Simulation summary

Compound	Symmetry	Method	Result
ordered Cs₀.₅RbNa₁.₅Sb	R-3m	r2SCAN	minimum optical phonon frequency ω_min at the Γ point (imaginary modes negative) -27.38 1/cm
Au₂FeLa₅	Pbam	r2SCAN	average Bader charge of La 1.04 e; average Bader charge of Fe -1.64 e; average Bader charge of Au -1.77 e